According to HSE06, ordered K₀.₂₅Li₀.₇₅TaO₃ (space group Im3̄) has a calculated band gap of 4.0 eV.
At the PBEsol+U level, ZnAlGaO4 (space group Imma) shows a calculated band gap of 3.4 eV.
According to PBEsol, Sr2Mo2CP2 (space group C2/m) (+2% biaxial strain in the (100) plane, other dimensions held) has a calculated band gap of 0.0 eV.
At the HSE06 level, PrZr₂F₁₁ (space group Ibam) (remark: 4f levels left out) shows a calculated band gap of 8.3 eV.